Computed values

formula	space group	theory	result
TaNbAs2P2	Cm	PET-OMAD-S (machine-learned potential)	volume of the unit cell (12 atoms) 200.0 Å³
AlBN2	Cm	r2SCAN+rVV10	volume of the unit cell (Z = 2) 71.43 Å³
HfTaMnRu	P4mm	r²SCAN	volume of the unit cell 62.08 Å³; number of formula units Z 1
BaYNiO4	P21/c	r2SCAN+U	volume of the unit cell 415.0 Å³; number of formula units Z 4
Mn6CBi4	P63/mmc	GGA-PBE	volume of the unit cell (Z = 2) 409.2 Å³
Lu3BiO6	Cmc21	r²SCAN	volume of the unit cell (40 atoms) 545.6 Å³
BiSeCl	Pnma	r2SCAN+rVV10	volume of the unit cell 318.8 Å³; number of atoms in the cell 12; volume per atom 26.57 Å³
RhCo2	P-3m1	GGA-PBE	volume of the unit cell 36.73 Å³; number of formula units Z 1
DyCoGe	Pnma	GGA-PBE	volume of the unit cell 209.5 Å³; number of formula units Z 4
tetragonal perovskite KNbO3	-	GGA-PBEsol	volume of the unit cell 64.08 Å³; number of formula units Z 1; volume per atom 12.82 Å³
NiN6H12O4	C2/m	rev-vdW-DF2	volume of the unit cell (Z = 2) 371.5 Å³
LaIrSiH	P4/nmm	r²SCAN	volume of the unit cell 135.2 Å³; number of formula units Z 2; volume per atom 16.90 Å³
HgZn3Se4	Pmm2	r2SCAN+rVV10	volume of the unit cell (8 atoms) 191.0 Å³
Cu5AgO2	Cm	GGA-PBEsol	volume of the unit cell (Z = 2) 185.9 Å³
PbZn3SSe3	Cm	r²SCAN	volume of the unit cell (Z = 2) 394.1 Å³; volume per atom 24.63 Å³
Mg2Si	Fm-3m	SevenNet-0 (machine-learned potential)	volume of the unit cell (Z = 4) 257.7 Å³; volume per atom 21.47 Å³
Be4ZnS5	I-4m2	r²SCAN	volume of the unit cell 308.7 Å³; number of atoms in the cell 20
AuAlCl4	C2/m	PBE+D3(BJ)	volume of the unit cell 276.3 Å³; number of atoms in the cell 12; volume per atom 23.03 Å³
Cs5P5Se12	P-4	vdW-DF-cx	volume of the unit cell 1423 Å³; number of formula units Z 2
Pt3CrO8	P2/m	r²SCAN	volume of the unit cell (12 atoms) 125.6 Å³
TiS	P-6m2	GGA-PBEsol	volume of the unit cell (2 atoms) 28.64 Å³
LaMgPd2Ge2	P-3m1	r²SCAN	volume of the unit cell 116.9 Å³; number of formula units Z 1
HfOs	Cmcm	r²SCAN	volume of the unit cell (8 atoms) 141.8 Å³; volume per atom 17.73 Å³
YAgMo2O8	P-3m1	GGA-PBEsol	volume of the unit cell 197.5 Å³; number of formula units Z 1